Calculated properties

## Ta4MoSe9S (space group R3m)
r2SCAN+rVV10 results
elastic constant (C11): 173 GPa
elastic constant (C12): 52.8 GPa
elastic constant (C13): 9.3 GPa
elastic constant (C33): 48.0 GPa
elastic constant (C44): 11.7 GPa
elastic constant (C14): -3.0 GPa

## Ba3FeBi2O9 (space group P-3m1), at 6 GPa
PET-OMat-S (machine-learned potential) results
remark: without LO-TO splitting
top optical phonon: 651 cm-1

## barium copper plutonium selenide (Ba2Cu2PuSe5) (space group C2/m)
r2SCAN+rVV10 results
energy above hull: 0.0 meV/atom
cohesive energy: 4.57 eV/atom
density: 6.74 g/cm³

## Sr5O(AsO4)3 (space group P6_3/m)
r2SCAN and HSE06 results
electronic permittivity: 2.80
ionic permittivity: 6.59
refractive index: 1.67
birefringence: 0.016
reflectance below the gap: 0.063
electronic polarisability: 29.1 Å³ per formula unit

## P-4m2 CdZnTe2(100) [zincblende (110)] on P4/nmm BiOF(001)
r2SCAN+rVV10 with HSE06 band edges results
valence offset (film less substrate): 2.76 eV

## Cmcm Pd3S(001) on Pbcn W2C(010)
r2SCAN+rVV10 results
work of separation: 4.15 J/m²
shortest distance across: 2.06 Å
contact potential: 0.24 eV

## tantalum gallium carbide (Ta2GaC) (space group R3m)
r²SCAN results
interband ε2 (3 eV): 15
interband ε2 (5 eV): 11

## CaCdSiS4 (space group Ama2)
r²SCAN results
electronic permittivity: 5.15

## Ti5AlC2 (space group P-6m2)
r²SCAN results
volume: 14.0 Å³/atom

## Sr2Rh3Sn intermetallic (space group R-3m)
r²SCAN results
states at the Fermi level: 0.55 per eV per atom

## Mg4ZnSe5 (space group R3m), -1.5% uniaxial strain along [1-100]
HSE06 results
calculated band gap: 2.94 eV

## PtPdSi (space group F-43m)
LAK results
volume: 16.0 Å³/atom